Calculated properties

Calculations on Al₆CoGa₂ (P6̄2m) with PBEsol+DMFT yield an electronic heat capacity coefficient γ of 5.571 mJ/(mol K²).
Calculations on PtS₇SnTeV₂ (Cm) with PBEsol+DMFT yield an electronic heat capacity coefficient γ of 56.76 mJ/(mol K²).
With PBEsol+DMFT, we obtain for Ca4Rh2Au2CN (I4/mmm) an electronic heat capacity coefficient γ of 6.16 mJ/(mol K²).
Calculations on Ir₂MoTa (Pmmm) with PBEsol+DMFT yield an electronic heat capacity coefficient γ of 7.276 mJ/(mol K²).
With PBEsol+DMFT, we obtain for Mn₃Nb₂Ti (P4/mmm) (uniaxially strained by +2.4% along [001]) an electronic heat capacity coefficient γ of 19.968 mJ/(mol K²).
With PBEsol+DMFT, we obtain for CrV₅W₂ (I4/mmm) an electronic heat capacity coefficient γ of 27.752 mJ/(mol K²).
Calculations on PPd₅Sn (P4/mmm) with PBEsol+DMFT yield an electronic heat capacity coefficient γ of 7.637 mJ/(mol K²).
Calculations on CoFe₄Ga₅ (P4/mmm) with PBEsol+DMFT yield an electronic heat capacity coefficient γ of 56.71 mJ/(mol K²).